Computed values

Compound	Space group	Method	Result
AsCNaO	R3m, No. 160	MS2	cell volume V (hexagonal axes, Z = 3) 371.4 Å³
Al3GaN3P	Amm2, No. 38	r2SCAN	cell volume V (Z = 2) 203.8 Å³